DFT results

Compound & Symmetry & Case & Theory & Electronic heat capacity coefficient γ [mJ/(mol K²)] \\
\hline
orthorhombic La6Ni4N6SbP3 & No. 38 & - & PBEsol+DMFT & 11.72 \\
tetragonal LaY2Co2B2O3 & No. 139 & (001)-plane biaxial strain: +1% & PBEsol+DMFT & 8.37 \\